DFT (r2SCAN) gives Na3Dy3PaS8 [R-3m] a net non-4f magnetic moment of 1 μB per formula unit and a magnetization excluding 4f moments of 0.032 T. DFT (r2SCAN) predicts that NdMnSi2 [Cmcm] has a net non-4f magnetic moment of 0.00 μB per formula unit. r2SCAN+U predicts that BaDy2NiO5 [Immm] has a net non-4f magnetic moment of 0.00 μB per formula unit. r2SCAN+rVV10 gives Rb2Nd2PaS6 [C2/m] a net non-4f magnetic moment of 1 μB per formula unit and a magnetization excluding 4f moments of 0.034 T.